First-principles data

Hf2GaN (R3m) | HSE | formation energy -1.15 eV/atom
NbMo (Pm-3m) | HSE | formation energy -0.14 eV/atom
Li3Cr2US6 (C2/m) | r²SCAN | formation energy -1.43 eV/atom
Sr2Pt2Cd (Immm) | rev-vdW-DF2 | formation energy -0.73 eV/atom
MgZn2S2Se (Imm2) | PET-OMat-S (machine-learned potential) | formation energy -0.95 eV/atom
MgHfPtPd (F-43m) | r2SCAN+SOC (remark: doubtful: it includes the strain energy of another functional's geometry) | formation energy -0.91 eV/atom
Y3FeGe3 (C2/m) | r²SCAN | formation energy -0.80 eV/atom
Ag2ZnSiSe4 (I-4) | r2SCAN+rVV10 | formation energy -0.45 eV/atom
FrInTe (Cmcm) | r2SCAN+rVV10 | formation energy -0.79 eV/atom
Mn4Ni4Pt5 (I4/m) | r²SCAN | formation energy -0.39 eV/atom
Ta7Co6 (R-3m) | r²SCAN | formation energy -0.15 eV/atom
La2YMoO6 (P1) | WC (remark: not the ground state; doubtful: it includes the strain energy of another functional's geometry) | formation energy -3.15 eV/atom
MoSeTe (P1) | TM (remark: doubtful: it includes the strain energy of another functional's geometry) | formation energy -0.46 eV/atom
Sc6FeGa2 (P-62m) | r²SCAN | formation energy -0.35 eV/atom
WCu4 (I4/m) | r2SCAN+rVV10 | formation energy 0.40 eV/atom
La5B2O2N4 (C2/m) | r²SCAN | formation energy -2.02 eV/atom